First-principles data

GGA-PBE gives Mg2OTe (space group Pna21, no. 33) a magnetic moment of 0.00 μB per formula unit.

r²SCAN predicts that CuFeCs2H6 (space group P-3m1, no. 164) has a magnetic moment of 0.00 μB per formula unit.

r²SCAN gives CoF4 (space group P21/c) a total spin moment per formula unit of 3.0 μB.

r²SCAN predicts that TaKN2 (space group Pna21, no. 33) has a net moment per formula unit of 0.00 μB.

r²SCAN predicts that IrCrSe4 (space group P2/m, no. 10) has a net magnetic moment of 1.70 μB/formula unit.

GGA-PBE gives filled skutterudite Fe4CaSb12 (remark: other calculations of this phase find no net moment) a net magnetic moment of 1.97 μB/formula unit.

r²SCAN predicts that Al4Ru4TiSc (space group Cmmm, no. 65) has a magnetic moment of 0.00 μB per formula unit.

WC predicts that AlAgCoIr (space group F-43m, no. 216) (remark: another spin order may be lower) has a total spin moment of 1.24 μB/formula unit.

r²SCAN gives η-Cu2Ti4O (remark: the magnetic order is undecided) a total magnetic moment of 2.21 μB per formula unit.

r²SCAN predicts that LaY2Ge4 (space group Immm) has a magnetic moment of 0.00 μB/formula unit.

r²SCAN predicts that Mg3Sb2 (space group P-4m2, no. 115) has a total moment μ_tot of 0.00 μB per formula unit.

HLE17 gives FeLa2LiO6 (space group R-3, no. 148) (remark: not the ground state) a total magnetic moment of 3.0 μB per formula unit.

r²SCAN+rVV10 gives MoNS (space group R-3m, no. 166) a net magnetic moment of 0.00 μB per formula unit.

r²SCAN+rVV10 predicts that Bi2YO3 (space group P-3m1, no. 164) has a net moment of 0.00 μB/formula unit.

DFT-LDA gives ReSeTe (space group P-3m1, no. 164) (remark: doubtful: it relaxed to a cell whose proportions differ from the given one's by over 8%) a net magnetic moment per f.u. of 0.00 μB.

r²SCAN gives Li2RuO3 (space group C2/c) a total moment μ_tot of 0.00 μB per formula unit.

r²SCANh predicts that RhIn5Lu6O18 (space group Cm, no. 8) (remark: the magnetic order is undecided) has a magnetic moment of 2.00 μB/formula unit.

DFT-LDA predicts that Fe2CoSi (space group Fm-3m, no. 225) has a total magnetic moment per formula unit of 3.93 μB.

r²SCAN predicts that CoNb4Ge (space group P4/mcc, no. 124) has a total spin moment per formula unit of 0.00 μB.

r²SCAN gives RuK2O3 (space group P63/m, no. 176) a magnetic moment of 0.00 μB/formula unit.

r²SCAN+rVV10 gives Tl3NpSb3Se8 (space group R-3m) a total magnetic moment of 0.00 μB/formula unit.

r²SCAN predicts that Nb7O13 (space group P-1) has a magnetic moment of 0.00 μB per formula unit.

r²SCAN gives MnPd2Pt (space group P4/mmm) a total spin moment of 0.00 μB/formula unit.

r²SCAN predicts that Ni4PtPdMn2 (space group Pmm2, no. 25) (remark: another spin order may be lower) has a total magnetic moment of 10.87 μB per formula unit.